Simulation summary

formula	space group	case	functional	average isomer shift relative to InSb [mm/s]
triclinic CoSb₃P₆O₂₄	P1	121Sb Mössbauer spectroscopy	r2SCAN	9.79